Computed values

V3O7 [Pmmn, #59] by r2SCAN+U+rVV10 → computed least direct gap 1.15 eV
CuIn2Se4 [I-4, #82] by DFT (r2SCAN) → resistivity at 300 K of a square wire 8 nm wide in r2SCAN, with any correction for spin-orbit coupling 97.5 μΩ cm, Drude lifetime of the electrons at 300 K 11.58 fs, phonon-limited resistivity at 77 K by Ziman's formula in r2SCAN, with any correction for spin-orbit coupling 14.02 μΩ cm, plasma energy in r2SCAN 2.51 eV, rise of the phonon-limited resistivity with temperature at 300 K in r2SCAN, with any correction for spin-orbit coupling 0.346 % per K, ratio of the highest to the lowest resistivity by direction in r2SCAN, with any correction for spin-orbit coupling 1.07
La3SbN2 [Pmmn, #59], holes in the valence band by HSE06 with spin–orbit coupling → Seebeck coefficient at 600 K (doping 1e+18 per cm³) 90 μV/K, Seebeck coefficient at 600 K (doping 1e+19 per cm³) 279 μV/K, Seebeck coefficient at 600 K (doping 1e+20 per cm³) 134 μV/K
Zn7InCrSn3ON11 [Pm, #6] by DFT (r2SCAN) → magnetic moment 0.00 μB per atom
Ca2Pd2Au [C2/c, #15] by DFT (r2SCAN) → resistivity times mean free path along worst axis 26.8 ×10⁻¹⁶ Ω m²
monoclinic Ta2O5(100)/hexagonal WS2(0001) by r2SCAN+rVV10 with HSE06 band edges → valence offset (film less substrate) -3.28 eV, conduction offset (film less substrate) -0.0988 eV
Ba3Al10GeO20 [C2/m, #12], evaluated at temperature T = 300 K by DFT (r2SCAN) → lattice thermal conductivity (a) 4.9 W/(m K), lattice thermal conductivity (b) 3.9 W/(m K), lattice thermal conductivity (c) 5.8 W/(m K)
Tl3Sm2ErSe6 [C2/m, #12] by r2SCAN+rVV10 → electron density of states mass 3.3 m_e, effective density of conduction states at 300 K 1.5e+20 per cm³, distance to the next conduction band 0.16 eV, hole mass 0.28 m_e, hole density of states mass 0.30 m_e, effective density of valence states at 300 K 4.1e+18 per cm³